DFT results

Within DFT-r2SCAN, Ca₄SbSe₂Cl (I4/mmm) (remark: doubtful) is found to have a mean electron effective mass of 0.42 m_e.
Within optB86b-vdW, TaRe2MoP4 (P3m1) is found to have a volume of 15 Å³/atom.
An oxygen atom occupying a nitrogen lattice site neighboring a vacancy on the nitrogen sublattice in beta-silicon nitride was studied in DFT-r2SCAN (remark: the host may rearrange around O_N–v_N(-4); O_N–v_N(-4) may not be converged; the host may rearrange around O_N(-3); some electrons of O_N(-3) may be the host's own), where its binding energy (positive if they attract) (O_N(-3) + v_N(-1) → O_N–v_N(-4)) equals 1.08 eV.
Within DFT-r2SCAN, SnPt₆Fe (P4/mmm) is found to have a theoretical band gap with spin-orbit coupling of 0.00 eV.
Ir(111) in contact with La₂SiO₅(1̄01) was studied in r2SCAN+rVV10 (remark: this method failed a lab check: a work of adhesion's change between two substrates), where its work of separation equals 1.27 J/m², its work of adhesion (at most twice the metal's surface energy) equals 1.27 J/m² and its contact angle equals 124 degrees.
Within r2SCAN shifted to the HSE06 gap, CrPdO₄ (Cmcm) is found to have a refractive index at long wavelengths of 2.76, an electronic permittivity of 7.64, a refractive index at 589 nm of 3.96, a birefringence at long wavelengths of 0.107, a birefringence at 589 nm of 1.005 and an onset of direct absorption at 1 per μm of 2.13 eV.
N-type conduction in ordered Hf₀.₈₇₅Zr₀.₁₂₅O₂ (I4̄m2) was studied in r2SCAN with spin–orbit coupling, where its highest power factor over relaxation time (300 K) equals 9.8 ×10¹⁰ W/(m K² s), its highest power factor over relaxation time (600 K) equals 19 ×10¹⁰ W/(m K² s) and its highest power factor over relaxation time (900 K) equals 22 ×10¹⁰ W/(m K² s).
Within DFT-r2SCAN, V6Mo5Ir (Immm) (remark: metallic, and in good metals electrons carry most of the heat) is found to have a bulk over shear modulus of 2.39, a longitudinal sound speed of 6.38 km/s, a transverse sound speed of 3.31 km/s, a mean sound speed of 3.70 km/s, a Debye temperature of 456 K and a minimum lattice thermal conductivity of 1.2 W/(m K).
V₂KBr₈ (C2/m) was studied in r2SCAN+U+rVV10, where its electrons per atom (filled shells, K 3p) equals 6.0, its band centre from the Fermi level (filled shells, K 3p) equals -13.24 eV, its electrons per atom (filled shells, V 3d) equals 3.5, its band centre from the Fermi level (filled shells, V 3d) equals -2.42 eV, its electrons per atom (filled shells, Br 4p) equals 5.4 and its band centre from the Fermi level (filled shells, Br 4p) equals -2.52 eV.
Within DFT-r2SCAN, Zn₉Rh₂Y₃ (Immm) is found to have a unscreened plasma energy of free electrons of 3.77 eV, a least unscreened plasma energy over polarisations of 2.82 eV, a lowest plasmon of 13.54 eV, a plasmonic quality −ε1/ε2 at 633 nm of 0.79, a sunlight absorbed by an opaque piece of 33 % and a daylight through a 10 nm film of 33 %.
SrSeO4 (Cmcm) was studied in DFT-r2SCAN, where its bulk over shear modulus equals 2.39, its longitudinal sound speed equals 4.48 km/s, its transverse sound speed equals 2.32 km/s, its mean sound speed equals 2.60 km/s, its Debye temperature equals 308 K and its minimum lattice thermal conductivity equals 0.81 W/(m K).
SnFeZnO₄ (Imma) was studied in r2SCAN+U, where its theoretical least direct gap equals 0.47 eV and its theoretical band gap with spin-orbit coupling equals 0.46 eV.
SnAu₂BaS₄ (C222₁) was studied in r2SCAN+rVV10, where its bulk over shear modulus equals 2.44, its longitudinal sound speed equals 3.02 km/s, its transverse sound speed equals 1.56 km/s, its mean sound speed equals 1.74 km/s, its Debye temperature equals 177 K and its minimum lattice thermal conductivity equals 0.40 W/(m K).
SiTeS (P2₁/c) was studied in r2SCAN+rVV10, where its mean on site force constant (Si) equals 249 N/m, its mean on site force constant (Te) equals 118 N/m and its mean on site force constant (S) equals 169 N/m.
TaSi₂(101̄0) [P6₄22]/Li₂ZrF₆(101̄1) [P3̄1m] was studied in r2SCAN+rVV10, where its shortest distance across equals 2.08 Å and its interface dipole equals 0.24 eV.
Within DFT-HSE06, a silicon atom occupying an oxygen site in O₇₁.₄₃Ta₂₈.₅₇ glass (site-to-site average) (remark: this method missed its lab check; a learned potential made the glass) is found to have a vertical level above valence band (charge +1 to +2) of 2.80 eV, a vertical level below conduction band (charge +1 to +2) of 2.09 eV, a vertical level above valence band (charge 0 to +1) of 2.59 eV, a vertical level below conduction band (charge 0 to +1) of 2.30 eV, a vertical level above valence band (charge -1 to 0) of 3.53 eV and a vertical level below conduction band (charge -1 to 0) of 1.36 eV.